tetragonal AlPd₃Mn₂ (#99) / DFT-PBEsol / unit cell volume: 85.99 Å³ / number of atoms in the cell: 6
tetragonal SrSe₃ (#113) / DFT-r2SCAN / unit cell volume: 210.4 Å³ / number of atoms in the cell: 8 / volume per atom: 26.30 Å³
trigonal Mn₂PBr (#156) / rVV10 / cell volume (Z = 1): 89.48 Å³
SeO2 (P42/mbc) / PBEsol+D3(BJ) / unit cell volume: 334.4 Å³ / number of formula units Z: 8
tetragonal PbSb₂Te₄ (#119) / MACE-MPA-0 (machine-learned potential) / unit cell volume: 490.3 Å³ / number of atoms in the cell: 14
tetragonal In₂PN (#115) / revPBE / cell volume V (Z = 1): 85.01 Å³
ZrTiO4 (I-4m2) / PBEsol+U / unit-cell volume: 155.3 Å³ / number of atoms in the cell: 12 / volume per atom: 12.95 Å³
Mg6Se5S (C2/m) / DFT-HSE06 / conventional cell volume (Z = 2): 477.8 Å³ / volume per atom: 19.91 Å³